Computed values

Within PET-OMAD-S (machine-learned potential), MoSi2-type OsAl₂ is found to have a single-crystal elastic constant C44 of 167.1 GPa, a VRH Poisson's ratio of 0.237, a longitudinal wave speed cL in a polycrystal of 5.926 km s⁻¹, a polycrystalline transverse sound velocity of 3.481 km s⁻¹ and a θD from the mean sound velocity of 479.1 K.

cubic perovskite caesium cadmium fluoride was studied in DFT (PBEsol), where its theoretical band-gap energy equals 3.19 eV.

Within r2SCAN+D3(BJ)-ATM, a sheet of beta-indium(II) selenide (3-layer) is found to have a cleaving energy of 0.22 J/m².

hexagonal NdIrPt₂Be₂ (P6/mmm) was studied in r2SCAN+rVV10, from the Fermi surface, where its average Drude plasma frequency equals 5.10 eV.

Within DFT (r2SCAN), trigonal ordered Cd₀.₅Zn₀.₅S (P3m1) ((101̄0)-plane biaxial strain: -1.2%) is found to have a mean atomic volume of 22.1 Å^3/atom.

Within DFT (PBEsol), trigonal NbVCN (P3m1) is found to have a single-crystal elastic constant C13 of 134.0 GPa, a single-crystal elastic constant C33 of 804.8 GPa, a single-crystal elastic constant C44 of 146.6 GPa, a direction-averaged Drude plasma frequency of 4.171 eV, a basal-plane Drude plasma energy ħω_p of 4.771 eV and a c-axis unscreened plasma energy of 2.580 eV.

In experiments on GaSe (phase not stated), the electron mass is 0.5 m_e (in the basal plane). Within r2SCAN+D4, trigonal gallium monoselenide (P3̄m1) is found to have an effective mass of electrons of 0.15 mₑ.

Within r2SCAN+rVV10, orthorhombic CsGdBeTe₃ (Cmcm) is found to have a formation enthalpy of -1.22 eV/atom.

palladinite (palladium monoxide) (at 10 GPa) was studied in DFT (PBEsol), where its (V − V0)/V0 equals -4.985 %.

Hf2NiP2 (P63/mmc) was studied in DFT (r2SCAN), where its volumetric mass density equals 10.21 g cm⁻³, its signed distance to the hull of all other phases (positive above) equals -21 meV atom⁻¹, its atomization energy per atom equals 6.12 eV/atom and its electronic density of states at the Fermi level N(EF) equals 0.14 per eV per atom.

Within DFT (r2SCAN), LuAuGe (Pnma) is found to have a theoretical band-gap energy of 0.00 eV.

Within r2SCAN+rVV10, cubic perovskite KCaH₃ is found to have a volumetric mass density of 1.57 g cm⁻³ and an atomization energy per atom of 2.53 eV/atom.

Within r2SCAN+D4, orthorhombic CdP₂H₆Br₂ (Cmcm) is found to have a magnetization M of 0.00 μB/atom.

Within DFT (r2SCAN), BaTaO3Br (Cmc21) is found to have a magnetization M of 0.00 μB/atom.

monoclinic Al₃AsSe₃ (Cm) was studied in HSE06+D3, where its mean atomic volume equals 23.3 Å^3/atom.

Within SevenNet-0 (machine-learned potential), Hf2CP (R3m) is found to have a single-crystal elastic constant C44 of 11.02 GPa, a VRH Poisson's ratio of 0.412, a longitudinal wave speed cL in a polycrystal of 4.224 km s⁻¹, a polycrystalline transverse sound velocity of 1.631 km s⁻¹ and a θD from the mean sound velocity of 205.2 K.